DFT results

Ba2CaPdO6 [Fm-3m, #225] was studied in r2SCAN, where its calculated bandgap equals 0.00 eV.

LaGa(PO4)2 [P-3, #147] was studied in r2SCAN, where its mean atoms-in-molecules (AIM) charge on La equals 2.30 e, its mean atoms-in-molecules (AIM) charge on Ga equals 2.14 e, its mean atoms-in-molecules (AIM) charge on P equals 3.89 e and its mean atoms-in-molecules (AIM) charge on O equals -1.53 e.

A v_O center in amorphous W0.25O0.75 (site-averaged, EF at the VBM, chemical potential referenced to molecular O2) was studied in r2SCAN (remark: the same calculation in HSE06 failed its lab check; a learned potential made the glass), where its E_f (q = +2) equals -1.73 eV and its E_f (q = 0) equals 3.28 eV.

Ti3W2O12 [Pbcn] was studied in HSE06, of the electrons alone, at long wavelengths, where its RI equals 2.023 and its optical anisotropy Δn equals 0.057.

Lu2Mg [P63/mmc, #194] (at the lattice parameters of Lu2In) was studied in LDA, where its DOS near EF (about ±0.2 eV) equals 1.237 states/eV per atom.

Within HSE06 + spin-orbit coupling, holes in In3GaO6 [Cmc21, #36] is found to have a peak relaxation-time-normalized power factor at 300 K of 15 ×10¹⁰ W/(m K² s), a peak relaxation-time-normalized power factor at 600 K of 24 ×10¹⁰ W/(m K² s) and a peak relaxation-time-normalized power factor at 900 K of 34 ×10¹⁰ W/(m K² s).

CsNdCdTe3 [Cmcm, #63] was studied in r2SCAN+rVV10 shifted to the HSE06 gap (remark: 4f levels left out), where its calculated absorption onset relative to the band gap equals 0.16 eV, its direct absorption onset at α = 10 μm⁻¹ equals 2.77 eV, its absorption coefficient at 589 nm from direct transitions equals 0.00 per μm and its ideal solar cell efficiency for a 0.5 μm thick absorber with direct absorption only equals 15.1 %.

Within PBEsol, NbWRu2Ni4Si10 [C2, #5] is found to have a formation energy from the elements of -0.37 eV/atom.